Within PBEsol+DMFT, LiLu2O6Ru (P2_1/c, monoclinic) (uniaxially strained by -2.4% along [010], zero transverse strain) is found to have a max. long-lived d moment (PM state) of 2.312 μ_B and a largest unscreened (instantaneous) d-shell local moment of 2.635 μ_B.